HSE12s predicts that In<sub>2</sub>Cu<sub>3</sub> (space group #166) has a cell volume V (hexagonal axes, Z = 3) of 265.0 Å³.

r2SCAN+rVV10 gives Tl<sub>2</sub>PbSb (space group #57) a conventional cell volume of 495.0 Å³ and a number of atoms in the cell of 16.

PBEsol gives PdPtTe2 (space group P21/m) a unit cell volume (8 atoms) of 177.9 Å³.

r2SCAN gives Ni<sub>21</sub>Sb<sub>2</sub>P<sub>6</sub> (space group #225) a volume of the unit cell (116 atoms) of 1337 Å³.